{"compound": "Cu2HgSnTe2Se2", "space_group": "C2", "system": "F replacing Te (F_Te), in the growth that favours it most", "method": "r2SCAN+rVV10 with HSE06 band edges", "remark": "further charges may be stable", "formation energy (charge +1, Fermi level at VBM) [eV]": 1.17, "formation energy (charge -1, Fermi level at VBM) [eV]": 2.12}
{"compound": "CaInF5", "space_group": "C2/c", "system": "La on Ca's site", "method": "r2SCAN with HSE06 band edges", "PL FWHM (300 K, hole capture, initial charge 0) [eV]": 0.92}
{"compound": "VAu2", "space_group": "Immm", "method": "r2SCAN", "second-order elastic constant C11 [GPa]": 152, "second-order elastic constant C12 [GPa]": 149, "second-order elastic constant C13 [GPa]": 104, "second-order elastic constant C22 [GPa]": 172, "second-order elastic constant C23 [GPa]": 115, "second-order elastic constant C33 [GPa]": 237}
{"compound": "Cd5HgS4Se2", "space_group": "P-3m1", "method": "PBEsol", "lowest optical phonon frequency at Γ (imaginary shown as negative) [cm⁻¹]": -97.59}